DFT results

## cubic tricobalt tetroxide (space group Fd-3m)
GGA-PBEsol results
unit-cell volume: 508.4 Å³
number of formula units Z: 8

## Mn2Co2Ni2SnGe (space group Amm2)
r²SCAN results
unit-cell volume: 207.0 Å³
number of atoms in the cell: 16

## monoclinic BiLaNa2O4 (space group P2/m)
r²SCAN results
unit-cell volume (8 atoms): 124.2 Å³

## tetragonal Ge2Ni2Sr (space group I4/mmm)
GGA-PBEsol results
unit-cell volume: 173.0 Å³
number of atoms in the cell: 10
volume per atom: 17.30 Å³

## orthorhombic Ge2La3Ni2 (space group Immm)
SevenNet-l3i5 (machine-learned potential) results
unit-cell volume (14 atoms): 333.9 Å³

## rhombohedral CdNiO2 (space group R-3m)
MACE-MPA-0 (machine-learned potential) results
unit-cell volume (hexagonal axes, Z = 3): 137.1 Å³

## magnesium metasilicate ilmenite
rigid-ion Morse (force field) results
unit-cell volume (hexagonal axes, 30 atoms): 277.7 Å³

## triclinic C14H20MnN2O10 (space group P-1)
optB88-vdW results
unit-cell volume (Z = 1): 406.7 Å³
volume per atom: 8.654 Å³

## cubic LaNbO6Pb2 (space group Fm-3m)
MACE-MPA-0 (machine-learned potential) results
unit-cell volume: 652.5 Å³
number of formula units Z: 4

## Co3NiAl4 (space group Im-3m)
r²SCAN results
remark: doubtful
unit-cell volume (Z = 2): 183.6 Å³

## monoclinic C24H10Cl4N2 (space group C2/c)
r2SCAN+rVV10 results
unit-cell volume (Z = 4): 1853 Å³

## CoMn3Mo2N6 (space group R3m)
r²SCAN results
unit-cell volume (hexagonal axes): 346.3 Å³
number of atoms in the cell: 36

## YZr2N3 (space group I4/mmm)
GGA-PBEsol results
unit-cell volume: 150.1 Å³
number of formula units Z: 2

## orthorhombic GaHf (space group Cmcm)
r²SCAN results
unit-cell volume: 147.7 Å³
number of formula units Z: 4

## monoclinic BiP2Sb (space group Pm)
GGA-PBEsol results
unit-cell volume: 95.00 Å³
number of formula units Z: 1

## Ta2WGe2Si4 (space group C222)
r²SCAN results
unit-cell volume: 262.9 Å³
number of atoms in the cell: 18